DFT results

## Ni3RhAl4 in Im-3m
GGA-PBEsol results
mean linear expansion coefficient α at 300 K: 11.31 ×10⁻⁶ K⁻¹
Gruneisen gamma at 300 K: 1.989
constant-pressure heat capacity at 300 K: 185.04 J/(mol K)
third-law entropy at 298.15 K: 211.52 J/(mol K)

## layered lithium iron(III) oxide (LiFeO2)
harmonic phonons (r²SCAN+U, with PBEsol+U's Born charges) results
ω_upper/ω_lower of the lowest-lying phonon gap (r2SCAN+U, 1 if none): 1
r2SCAN+U ZPE: 65.9 meV/atom
vibrational contribution to the entropy at T = 298 K from r2SCAN with a Hubbard U correction: 66.8 J/(mol K)
harmonic lattice specific heat at T = 298 K at the r²SCAN+U level: 77.6 J/(mol K)
observed: LiFeO2 (phase not stated): standard entropy 75.3 J/(mol K) (298 K), heat capacity 82.64 J/(mol K) (296.01 K)